crystal; symmetry; system; functional; remark; result
elemental rhodium; P63/mmc; biaxial ε∥ = -1%, (0001) plane; PBEsol+DMFT; -; "largest lasting magnetic moment of any d shell in the paramagnetic regime 0.147 Bohr magnetons; largest instantaneous d-electron local moment 1.326 Bohr magnetons; quasiparticle mass enhancement factor m*/mb 1.225"
Ag2PdPt3S8; P2/m; -; DFT (r2SCAN); -; incompressibility 88 GPa
Ta3Mn2Ru; P4/mmm; -; DFT (r2SCAN); -; "absolute value of the nuclear quadrupole coupling constant of ruthenium 3.46 MHz; highest pure quadrupole resonance frequency of ruthenium 1.04 MHz"
Sr2Ag4SnSb3; P-4m2; -; r2SCAN+rVV10; -; calculated density 7.10 g/cm^3
C9H13Cl2CuN3; P-1; -; r2SCAN+rVV10; -; "C 2p PDOS per atom integrated over occupied states 2.7; DOS-weighted average of E − E_VBM over occupied C 2p states -5.63 eV; Cl 3p PDOS per atom integrated over occupied states 5.7; DOS-weighted average of E − E_VBM over occupied Cl 3p states -1.64 eV"
Ca6La2NiMn3Ge4O24; R-3; -; DFT (r2SCAN); -; net magnetization 0.3 μB/atom
ZrTiNi2; R-3m; -; DFT (r2SCAN); -; "average Bader charge of Zr 1.52 e; average Bader charge of Ti 1.26 e; average Bader charge of Ni -1.39 e"
SrCaNi(PO4)2; P-1; -; r2SCAN+U; -; "effective mass of holes at an angle of 2° to [110] 4.8 mₑ; hole mass 3° off the ab-plane normal 30 mₑ"
Ru(0001)/monolayer PbI2 contact; -; -; r2SCAN+rVV10 with HSE06 band edges; this method failed a lab check: a barrier's change between two contacts, against spectra; hole barrier height 2.517 eV
ErSi on Si(111), with segregated Ga; -; -; DFT (r2SCAN); -; energy per unit interface area 0.83 J/m2
LiNa2CuO2; I4/mmm; -; TASK; -; theoretical band-gap energy 2.9 eV
RaS2; C2/c; -; HISS; without LO-TO splitting; highest Γ-point phonon frequency 518 cm^-1
CdNiF6; R-3; -; r2SCAN+U; -; "minimum nickel–fluorine bond distance d_min 1.78 Å; minimum cadmium–fluorine bond distance d_min 2.23 Å"
Cu7Si; Fm-3m; -; vdW-DF-cx; -; E_form -0.1 eV per atom
SrB2S4; P21/c; valence-band holes; r2SCAN + spin-orbit coupling; -; "Seebeck coefficient at 600 K and a carrier concentration of 1e+18 cm⁻³ 707 μV/K; Seebeck coefficient at 600 K and a carrier concentration of 1e+19 cm⁻³ 508 μV/K; Seebeck coefficient at 600 K and a carrier concentration of 1e+20 cm⁻³ 310 μV/K; Seebeck coefficient at 600 K and a carrier concentration of 1e+21 cm⁻³ 111 μV/K"
chalcopyrite copper aluminum selenide; -; Si at the Al position (Si_Al); r2SCAN with HSE06 band edges; further charges may be stable; "no-phonon line energy for hole trapping by the defect in charge state -1 1.70 eV; structural relaxation energy after a defect of charge -1 captures a hole 0.61 eV; PL peak position for radiative hole capture by the -1 charge state 1.09 eV; PL band width W(300 K) for hole capture by the -1 state 0.42 eV"